First-principles data

DFT (r2SCAN) gives trigonal Au<sub>6</sub>CuCa<sub>2</sub> (space group P-3m1, #164) an average imaginary part of the interband relative permittivity (800–2500 nm) of 37. r2SCAN + SOC predicts that conduction-band electrons in tetragonal Zn<sub>2</sub>YLaAs<sub>2</sub>O<sub>2</sub> (space group P4mm, #99) has a maximum power factor per unit relaxation time (PF/τ) for Seebeck magnitudes ≥ 100 μV/K at 300 K of 3.2 ×10¹⁰ W/(m K² s), a maximum power factor per unit relaxation time (PF/τ) for Seebeck magnitudes ≥ 100 μV/K at 600 K of 12 ×10¹⁰ W/(m K² s) and a maximum power factor per unit relaxation time (PF/τ) for Seebeck magnitudes ≥ 100 μV/K at 900 K of 47 ×10¹⁰ W/(m K² s).